Calculated properties

In2Ga3AlP6 (Cm, no. 8) was studied in PET-OMat-S (machine-learned potential), where its conventional cell volume (24 atoms) equals 542.6 Å³.
Ru2ZnSi (P4/mmm, no. 123) was studied in PBEsol, where its conventional cell volume equals 51.08 Å³ and its number of atoms in the cell equals 4.
C15H8F2O (Pmn21, no. 31) was studied in r2SCAN+rVV10, where its conventional cell volume (Z = 2) equals 548.1 Å³.
Within optPBE-vdW, Zr2InC (Cm) is found to have a conventional cell volume (8 atoms) of 149.1 Å³.